Calculations on a missing C atom in triclinic C14H11LiO4 (space group P-1) (2i site at (0.01, 0.29, 0.78), in equilibrium with the host's decomposition products) with r2SCAN+rVV10 with HSE06 band edges (remark: further charges may be stable) yield a formation energy with Fermi level at valence band top (charge 0) of 0.55 eV and a formation energy with Fermi level at valence band top (charge -1) of 5.45 eV.